At the DFT (r2SCAN) level, YMoC2 in Pnma shows an interband ε2 at 3 eV of 13 and an interband ε2 at 5 eV of 9.7.
According to r2SCAN+rVV10, ZrRb2Cl8 in C2/m has an energy separation ΔE to the next valence band of 0.11 eV.
According to r2SCAN+rVV10, MgLa3N in Pm-3m (remark: metallic, and in good metals electrons carry most of the heat) has a bulk modulus divided by modulus of rigidity of 1.62, a compressional wave velocity of 4.44 km s⁻¹, a transverse acoustic velocity of 2.58 km s⁻¹, a mean acoustic wave velocity of 2.87 km s⁻¹, a θD of 283 K and a minimum lattice contribution to the thermal conductivity of 0.59 W m⁻¹ K⁻¹.
At the r2SCAN+rVV10 level, the Pt2Si(101)/ZnSiO3(110) interface (remark: this method failed a lab check: work of separation) shows a W_sep of 1.02 J m-2.
At the DFT (PBEsol) level, the AuMgSr (001) surface in Pnma (8.9 Å film) shows a surface formation energy of 0.73 J m-2.
At the DFT (r2SCAN) level, B2 InY shows a phonon energy ħω below which 50% of the resistivity ρ(77 K) arises of 7.3 meV.
According to hybrid DFT (HSE06), trilithium hexafluorogallate in Pna2_1 has a computed minimum vertical gap between the valence and conduction bands of 9.31 eV and a computed Eg^SOC of 9.31 eV.
According to DFT (PBEsol), a Cu_{Mg} center (10-fold site) in Al3Mg9Ba in C2/m (1 in 36) (remark: doubtful) has an energy of substitution of -0.12 eV.
According to r2SCAN+rVV10, C15H23NO in C2 has an abs(CQ) for N of 4.29 MHz and a N NQR frequency ν_NQR (highest line) of 3.95 MHz.
At the DFT (r2SCAN) level, Mn3FeIr4 in Pmmm shows an interband ε2 at 3 eV of 28 and an interband ε2 at 5 eV of 7.7.
At the r2SCAN + spin-orbit coupling level, 51R-carborundum shows a spin-orbit-induced spin splitting in the valence band of 0.00 meV and a CB spin splitting of 0.00 meV.
At the r2SCAN+rVV10 level, the Gd3BiO3(100)/Mg3Sb2(0001) interface shows a W_sep of 1.18 J m-2, a minimum distance across the interface d_min of 1.96 Å and an interfacial dipole energy of -0.0558 eV.
At the hybrid DFT (HSE06) level, BiNbO4 in Pnna shows a clamped-ion dielectric permittivity ε(∞) of 5.07, a lowest zone-centre optical mode frequency of 32 cm-1 and a maximum zone-center phonon frequency with LO-TO splitting of 908 cm-1.
According to PBE0, a V_{Hf}-Li_{i} pair in m-hafnium(IV) oxide (remark: the atom fills the vacancy) has a trap level Et − Ev (3-/1-) of 2.09 eV.
According to DFT (r2SCAN), ErAl2Ge2 in P-3m1 has a phonon energy ħω below which 50% of the resistivity ρ(77 K) arises of 10 meV.
According to DFT (r2SCAN), Ga4Pd5Ba2 in Fmmm has a D(EF) of 0.51 per eV per atom.